Calculated properties

Ca4 N8 Sc1 Ta3 [R-3m]
functional: r2SCAN meta-GGA
density of states at the Fermi level: 0.19 per eV per atom

hexagonal VP(10-10) on top of cubic RbF(100)
functional: r²SCAN+rVV10 with HSE06 band edges
remark: this method failed a lab check: a barrier's change between two metals on one substrate
n-type SBH: 4.98 eV
p-type SBH: 2.76 eV

Ag3 Ni4 O12 Sr1 [Im-3]
functional: r²SCAN+U
density of states at the Fermi level: 0.24 per eV per atom

Ag1 Cd1 Cu1 Se4 Si1 [I-4], temperature: 300
functional: DFT (PBEsol)
κ_L along the c axis at room temperature from the phonon BTE with PBEsol: 1.16 W m⁻¹ K⁻¹

Ag2 Ba1 S1 Se3 Sn1 [P1]
functional: r²SCAN+rVV10 and r²SCAN
remark: signs depend on the cell's orientation
piezoelectric stress constant (e31): 0.08 C/m2
piezoelectric stress constant (e32): -0.05 C/m2
piezoelectric stress constant (e33): 0.09 C/m2
piezoelectric stress constant (e34): -0.07 C/m2
piezoelectric stress constant (e35): -0.02 C/m2
piezoelectric stress constant (e36): 0.00 C/m2

Sm2Fe17N3 [R-3m]
functional: r2SCAN meta-GGA
μ_Sm (excl. 4f moments): -0.13 μ_B
μ_N (excl. 4f moments): 0.05 μ_B

Ba1 F5 Pd1 [Immm]
functional: r2SCAN meta-GGA
near-Fermi-level density of states (DOS, window half-width ≈ 0.2 eV): 0.087 states/eV per atom

Al1 As3 Ga5 N3 [P3m1]
functional: DFT (PBEsol)
cell volume per atom: 16.4 Å^3/atom